Computed values

Sr2GaAlS5 (space group Cmc21, no. 36) was studied in r2SCAN (remark: signs depend on the cell's orientation), where its r13^el equals 0.76 pm/V, its r51^el equals 0.79 pm/V, its r42^el equals -0.11 pm/V, its r23^el equals -0.11 pm/V and its r33^el equals 0.39 pm/V.
Cd2Ge2AsP3 (space group C2) was studied in r2SCAN (remark: signs depend on the cell's orientation), where its r61^el equals 3.81 pm/V, its r43^el equals -3.85 pm/V, its r12^el equals 3.79 pm/V, its r32^el equals -3.79 pm/V, its r41^el equals -2.98 pm/V and its r52^el equals -2.88 pm/V.
Ag2GeS3 (space group Cc, no. 9) was studied in r2SCAN (remark: signs depend on the cell's orientation), where its r11^el equals 0.88 pm/V, its r62^el equals -3.74 pm/V, its r21^el equals -3.47 pm/V, its r42^el equals 3.39 pm/V, its r23^el equals 3.48 pm/V and its r51^el equals 1.26 pm/V.
Within r2SCAN, Pb2TiO(SeO3)2ClF (space group P21) (remark: signs depend on the cell's orientation) is found to have a r22^el of -0.28 pm/V, a r32^el of -0.45 pm/V, a r12^el of -0.01 pm/V, a r52^el of 0.20 pm/V, a r43^el of -0.39 pm/V and a r41^el of 0.15 pm/V.
Within r2SCAN and r2SCAN+rVV10, Tl3NbS4 (space group I-43m, no. 217) (remark: signs depend on the cell's orientation) is found to have a r41^el of -1.07 pm/V.
AgMgGaSe3 (space group Cm, no. 8) was studied in r2SCAN and r2SCAN+rVV10 (remark: signs depend on the cell's orientation), where its r11^el equals 3.20 pm/V, its r31^el equals -2.18 pm/V, its r53^el equals -2.19 pm/V, its r33^el equals -2.57 pm/V, its r51^el equals -1.42 pm/V and its r62^el equals 0.96 pm/V.
Sr3GeO5 (space group P-43m) was studied in r2SCAN (remark: signs depend on the cell's orientation), where its r41^el equals -1.38 pm/V.
Within r2SCAN and r2SCAN+rVV10, Cs4SrSn3Se9 (space group R3, no. 146) (remark: signs depend on the cell's orientation) is found to have a r33^el of 4.76 pm/V, a r22^el of -2.54 pm/V, a r51^el of -1.55 pm/V, a r13^el of -1.55 pm/V, a r11^el of 1.02 pm/V and a r41^el of 0.00 pm/V.
Within r2SCAN, CsPO2N2H4 (space group P43212, no. 96) (remark: signs depend on the cell's orientation) is found to have a r41^el of 0.00 pm/V.
CdZn4Te5 (space group P3m1, no. 156) was studied in r2SCAN and r2SCAN+rVV10 (remark: signs depend on the cell's orientation), where its r33^el equals -4.41 pm/V, its r13^el equals 1.55 pm/V, its r51^el equals 1.50 pm/V and its r22^el equals 0.09 pm/V.
Within r2SCAN, YBiO2S (space group P3m1, no. 156) (remark: signs depend on the cell's orientation) is found to have a r13^el of -1.65 pm/V, a r51^el of -1.63 pm/V, a r22^el of -1.59 pm/V and a r33^el of 0.17 pm/V.
Ag4ZrSe4 (space group I-42m) was studied in r2SCAN and r2SCAN+rVV10 (remark: signs depend on the cell's orientation), where its r41^el equals -2.31 pm/V and its r63^el equals -2.24 pm/V.
Within r2SCAN, Zn4Se3S (space group R3m) (remark: signs depend on the cell's orientation) is found to have a r33^el of -2.38 pm/V, a r22^el of -1.61 pm/V, a r51^el of 1.10 pm/V and a r13^el of 1.10 pm/V.
Bi3InS6 (space group Cmc21, no. 36) was studied in r2SCAN and r2SCAN+rVV10 (remark: signs depend on the cell's orientation), where its r42^el equals -0.51 pm/V, its r51^el equals -0.65 pm/V, its r33^el equals 1.60 pm/V, its r13^el equals -0.65 pm/V and its r23^el equals -0.53 pm/V.
InAsS3 (space group Cmc21, no. 36) was studied in r2SCAN and r2SCAN+rVV10 (remark: signs depend on the cell's orientation), where its r51^el equals -1.54 pm/V, its r33^el equals 1.21 pm/V, its r13^el equals -1.21 pm/V, its r23^el equals 0.24 pm/V and its r42^el equals 0.17 pm/V.
Within r2SCAN, half-Heusler ZrRuTe (remark: signs depend on the cell's orientation) is found to have a r41^el of 0.78 pm/V.
CaZnOS (space group Cmc21, no. 36) was studied in r2SCAN (remark: signs depend on the cell's orientation), where its r33^el equals -0.60 pm/V, its r23^el equals 0.01 pm/V, its r51^el equals 0.24 pm/V, its r13^el equals 0.21 pm/V and its r42^el equals 0.01 pm/V.
Ca2ThSi8O20 (space group I422) was studied in r2SCAN (remark: signs depend on the cell's orientation), where its r41^el equals 0.00 pm/V.
AgCu2TaS4 (space group P-42m) was studied in r2SCAN (remark: signs depend on the cell's orientation), where its r63^el equals 0.55 pm/V and its r41^el equals 0.61 pm/V.
BiB2O4(OH) (space group P31, no. 144) was studied in r2SCAN (remark: signs depend on the cell's orientation), where its r33^el equals -0.52 pm/V, its r13^el equals -0.31 pm/V, its r22^el equals 0.74 pm/V, its r51^el equals -0.31 pm/V, its r11^el equals -0.33 pm/V and its r41^el equals 0.00 pm/V.
Mg4Se3S (space group Pmn21, no. 31) was studied in r2SCAN and r2SCAN+rVV10 (remark: signs depend on the cell's orientation), where its r33^el equals 0.12 pm/V, its r13^el equals -0.28 pm/V, its r23^el equals -0.28 pm/V, its r42^el equals -0.28 pm/V and its r51^el equals -0.27 pm/V.
GeO2 (space group C2, no. 5) was studied in r2SCAN (remark: signs depend on the cell's orientation), where its r43^el equals -0.98 pm/V, its r32^el equals -0.98 pm/V, its r22^el equals 0.68 pm/V, its r61^el equals 0.29 pm/V, its r41^el equals 0.22 pm/V and its r12^el equals 0.29 pm/V.
Within r2SCAN, GaAl3N4 (space group Pmn21, no. 31) (remark: signs depend on the cell's orientation) is found to have a r33^el of 0.35 pm/V, a r23^el of 0.10 pm/V, a r13^el of 0.10 pm/V, a r42^el of 0.09 pm/V and a r51^el of 0.10 pm/V.
rhombohedral CsGeCl3 (space group R3m) was studied in r2SCAN and r2SCAN+rVV10 (remark: signs depend on the cell's orientation), where its r51^el equals -1.06 pm/V, its r33^el equals -3.50 pm/V, its r22^el equals -0.29 pm/V and its r13^el equals -1.00 pm/V.